| Formula | Symmetry | Case | Method | Theoretical band gap [eV] |
|---|---|---|---|---|
| MnInSn2S5 | P21 | - | r²SCAN+rVV10 | 0.34 |
| Ga₂Zn₂Y | Fmmm | - | LDA | 0.00 |
| ZrB₄H₁₆ | P4̄3m | - | HSE06 | 6.26 |
| Rh₂Fe | Cm | - | r²SCAN | 0.00 |
| BaY2PdO5 | P4/mbm | - | HSE06 | 3.90 |
| Y₅N₄ | P3̄m1 | - | LDA | 0.00 |
| Al₄Pt₂WTi | Pmm2 | -2% biaxial strain in the (001) plane | HSE06 | 0.00 |
| V₃Ba₂O₉ | P2₁ | +0.5% biaxial strain in the (001) plane | HSE06 | 2.91 |
| TlFeC₂O₆ | R3̄ | - | HSE06 | 3.16 |
| K₂Mg₂SbBi | I4̄m2 | - | HSE06 | 1.40 |
| Ga₂InAu₄ | R3̄m | (101̄1) surface plane, 10.9 Å film | HISS | 0.00 |
| AlGa₃Au₃CuTe₈ | P4̄ | - | HSE06 | 0.80 |